DFT results

Crystal & Space group & Theory & Remark & Result \\
\hline
Cs$_3$NpO$_4$(OH)$_2$·3H$_2$O & C2/c, no. 15 & DFT (r2SCAN) & - & max. phonon frequency 3716 cm-1; zone-center wavenumber ν$_{LO}$ of the highest longitudinal mode 3716 cm-1; average phonon frequency ⟨ω⟩ 800 cm-1; Debye temp. (from avg. phonon frequency) 1535 K; width of the widest forbidden frequency range between phonon bands 1255 cm-1; ZPVE 148.8 meV per atom \\
potarite (PdHg) & P4/mmm, no. 123 & DFT (r2SCAN) & - & max. phonon frequency 160 cm-1; average phonon frequency ⟨ω⟩ 97 cm-1; Debye temp. (from avg. phonon frequency) 185 K; width of the widest forbidden frequency range between phonon bands 0 cm-1; ZPVE 18.0 meV per atom; constant-volume specific heat (Cv, 298 K) 0.159 J g⁻¹ K⁻¹ \\
Bi$_2$CoRuO$_8$ & Cmmm, no. 65 & r2SCAN+U & may be too low, without LO-TO splitting & max. phonon frequency 681 cm-1 \\
Cu2HgSnTe2S2 & Fmm2 & r2SCAN+rVV10 & may be too low, without LO-TO splitting & max. phonon frequency 306 cm-1 \\
MgSe & R3m & r2SCAN+rVV10 & - & max. phonon frequency 346 cm-1; zone-center wavenumber ν$_{LO}$ of the highest longitudinal mode 346 cm-1; average phonon frequency ⟨ω⟩ 193 cm-1; Debye temp. (from avg. phonon frequency) 370 K; width of the widest forbidden frequency range between phonon bands 92 cm-1; ZPVE 35.8 meV per atom \\
MgAl(HPO4)(PO4)·2H2O & P21 & DFT (r2SCAN) & - & max. phonon frequency 3759 cm-1; zone-center wavenumber ν$_{LO}$ of the highest longitudinal mode 3759 cm-1; average phonon frequency ⟨ω⟩ 813 cm-1; Debye temp. (from avg. phonon frequency) 1560 K; width of the widest forbidden frequency range between phonon bands 1191 cm-1; ZPVE 151.2 meV per atom \\
Ba$_3$MgMo$_2$O$_9$ & C2, no. 5 & r2SCAN+U & - & max. phonon frequency 779 cm-1; average phonon frequency ⟨ω⟩ 313 cm-1; Debye temp. (from avg. phonon frequency) 601 K; width of the widest forbidden frequency range between phonon bands 26 cm-1; ZPVE 58.2 meV per atom; constant-volume specific heat (Cv, 298 K) 0.391 J g⁻¹ K⁻¹ \\
Ba$_4$P$_2$S & Fd$\bar{3}$m, no. 227 & r2SCAN+rVV10 & - & max. phonon frequency 254 cm-1; zone-center wavenumber ν$_{LO}$ of the highest longitudinal mode 254 cm-1; average phonon frequency ⟨ω⟩ 123 cm-1; Debye temp. (from avg. phonon frequency) 236 K; width of the widest forbidden frequency range between phonon bands 29 cm-1; ZPVE 22.8 meV per atom \\